Simulation summary

compound & space group & method & result \\
\hline
SnPbO$_3$ & Fd$\bar{3}$m, cubic & r2SCAN & conventional cell volume 1198 Å³; number of atoms in the cell 80 \\
GeSi3O8 & Cmmm & PBEsol & cell volume V 197.8 Å³; number of atoms in the cell 24 \\
NaV2O4 & C2/c & revPBE & cell volume (Z = 4) 345.8 Å³ \\
Ta2W2C3N & Fmm2 & WC & unit cell volume (Z = 4) 342.8 Å³ \\
Ga3SbAs2 & P3m1 & PBE+D4 & unit cell volume (6 atoms) 149.6 Å³; volume per atom 24.93 Å³ \\
Nb$_2$O$_5$ & Ama2, orthorhombic & PBEsol & cell volume V (28 atoms) 635.8 Å³ \\
CrSrO$_3$ & P1, triclinic & r2SCAN+U & cell volume V (Z = 4) 236.4 Å³ \\
Cd4SSe2Te & P3m1 & r2SCAN & cell volume V 236.2 Å³; number of formula units Z 1 \\